compound & symmetry & theory & result \\
\hline
Au3In2Sn & Immm & r2SCAN & main component V$_{zz}$ of the EFG tensor at In 1.18 ×10²¹ V/m²; (V$_{xx}$ − V$_{yy}$)/V$_{zz}$ at the In site 0.89; abs(C$_{Q}$) for In 22.0 MHz; position of the highest-frequency peak in the indium NQR spectrum 3.41 MHz; main component V$_{zz}$ of the EFG tensor at Sn -2.89 ×10²¹ V/m²; (V$_{xx}$ − V$_{yy}$)/V$_{zz}$ at the Sn site 0.91 \\
Ca5Au2Ge & I4/mcm & r2SCAN & main component V$_{zz}$ of the EFG tensor at Ge 2.28 ×10²¹ V/m²; (V$_{xx}$ − V$_{yy}$)/V$_{zz}$ at the Ge site 0.00; abs(C$_{Q}$) for Ge 10.8 MHz; position of the highest-frequency peak in the germanium NQR spectrum 1.80 MHz \\
orthorhombic CsFe$_{2}$S$_{3}$ & No. 63 & r2SCAN+rVV10 & main component V$_{zz}$ of the EFG tensor at Cs 1.97 ×10²¹ V/m²; (V$_{xx}$ − V$_{yy}$)/V$_{zz}$ at the Cs site 0.55; abs(C$_{Q}$) for Cs 0.163 MHz; position of the highest-frequency peak in the cesium NQR spectrum 0.034 MHz; main component V$_{zz}$ of the EFG tensor at Fe 3.09 ×10²¹ V/m²; (V$_{xx}$ − V$_{yy}$)/V$_{zz}$ at the Fe site 0.59 \\
monoclinic KTmCl$_{4}$ & No. 15 & r2SCAN+rVV10 & main component V$_{zz}$ of the EFG tensor at K 0.85 ×10²¹ V/m² \\
hexagonal ordered Cs$_{0.5}$Rb$_{0.5}$Se & No. 189 & r2SCAN+rVV10 & main component V$_{zz}$ of the EFG tensor at Cs -0.35 ×10²¹ V/m²; (V$_{xx}$ − V$_{yy}$)/V$_{zz}$ at the Cs site 0.72; abs(C$_{Q}$) for Cs 0.029 MHz; position of the highest-frequency peak in the cesium NQR spectrum 0.006 MHz; main component V$_{zz}$ of the EFG tensor at Rb 0.85 ×10²¹ V/m²; (V$_{xx}$ − V$_{yy}$)/V$_{zz}$ at the Rb site 0.56 \\
tetragonal YScPtAg & No. 99 & r2SCAN & main component V$_{zz}$ of the EFG tensor at Ag -0.82 ×10²¹ V/m²; (V$_{xx}$ − V$_{yy}$)/V$_{zz}$ at the Ag site 0.00 \\
tetragonal LaAg$_{4}$Al$_{2}$ & No. 139 & r2SCAN & main component V$_{zz}$ of the EFG tensor at Al -0.18 ×10²¹ V/m²; (V$_{xx}$ − V$_{yy}$)/V$_{zz}$ at the Al site 0.00; abs(C$_{Q}$) for Al 0.654 MHz; position of the highest-frequency peak in the aluminum NQR spectrum 0.196 MHz \\
orthorhombic CoInGaO$_{4}$ & No. 74 & r2SCAN+U & main component V$_{zz}$ of the EFG tensor at Co 11.2 ×10²¹ V/m²; (V$_{xx}$ − V$_{yy}$)/V$_{zz}$ at the Co site 0.47; abs(C$_{Q}$) for Co 114 MHz; position of the highest-frequency peak in the cobalt NQR spectrum 23.8 MHz; main component V$_{zz}$ of the EFG tensor at In 2.44 ×10²¹ V/m²; (V$_{xx}$ − V$_{yy}$)/V$_{zz}$ at the In site 0.89 \\
monoclinic Rb$_{3}$As$_{2}$ & No. 15 & r2SCAN+rVV10 & main component V$_{zz}$ of the EFG tensor at As 17.3 ×10²¹ V/m²; (V$_{xx}$ − V$_{yy}$)/V$_{zz}$ at the As site 0.87; abs(C$_{Q}$) for As 130 MHz; position of the highest-frequency peak in the arsenic NQR spectrum 72.7 MHz \\
orthorhombic MgIr$_{2}$In$_{2}$ & No. 71 & r2SCAN & main component V$_{zz}$ of the EFG tensor at Mg 4.19 ×10²¹ V/m²; (V$_{xx}$ − V$_{yy}$)/V$_{zz}$ at the Mg site 0.78; abs(C$_{Q}$) for Mg 20.2 MHz; position of the highest-frequency peak in the magnesium NQR spectrum 5.54 MHz; main component V$_{zz}$ of the EFG tensor at In -10.3 ×10²¹ V/m²; (V$_{xx}$ − V$_{yy}$)/V$_{zz}$ at the In site 0.18 \\
trigonal Cs$_{2}$RbBi$_{2}$Cl$_{9}$ & No. 150 & r2SCAN+rVV10 & main component V$_{zz}$ of the EFG tensor at Cs 1.76 ×10²¹ V/m²; (V$_{xx}$ − V$_{yy}$)/V$_{zz}$ at the Cs site 0.00; abs(C$_{Q}$) for Cs 0.146 MHz; position of the highest-frequency peak in the cesium NQR spectrum 0.031 MHz; main component V$_{zz}$ of the EFG tensor at Rb 0.49 ×10²¹ V/m²; (V$_{xx}$ − V$_{yy}$)/V$_{zz}$ at the Rb site 0.00 \\
Cs2SnI2Cl4 & I4/mmm & r2SCAN+rVV10 & main component V$_{zz}$ of the EFG tensor at Cs 2.21 ×10²¹ V/m²; (V$_{xx}$ − V$_{yy}$)/V$_{zz}$ at the Cs site 0.00; abs(C$_{Q}$) for Cs 0.183 MHz; position of the highest-frequency peak in the cesium NQR spectrum 0.039 MHz; main component V$_{zz}$ of the EFG tensor at Sn -3.23 ×10²¹ V/m²; (V$_{xx}$ − V$_{yy}$)/V$_{zz}$ at the Sn site 0.00 \\